First-principles data

NbTe2 [Fmm2] | r2SCAN+rVV10 | net magnetization 0.29 Bohr magnetons per atom
CrPt12Zn3 [P4/mmm] | r2SCAN+rVV10 | net magnetization 0.17 Bohr magnetons per atom
Ir2CuO6 [P42/mnm] | r²SCAN | net magnetization 0.00 Bohr magnetons per atom
C6H18Cr2N12 [R-3], at 4 GPa | optB86b-vdW | net magnetization 0.16 Bohr magnetons per atom
CaY5 [P-62m] | r²SCAN | net magnetization 0.00 Bohr magnetons per atom
CrGdOS2 [C2/m] | r²SCAN | net magnetization 0.00 Bohr magnetons per atom
FrRa2Cr2F11 [I4/mmm] | r2SCAN+U | net magnetization 0.00 Bohr magnetons per atom
MnSO4 [C2/c] | WC (remark: not the ground state) | net magnetization 0.83 Bohr magnetons per atom